Computed values

r2SCAN meta-GGA run on orthorhombic Sr₅CaAs₄P₂ (space group Amm2) finished: conventional cell volume (Z = 2) = 703.8 Å³
r2SCAN meta-GGA run on AuInHfF6 (space group P-1) finished: unit cell volume = 1020 Å³, number of atoms in the cell = 72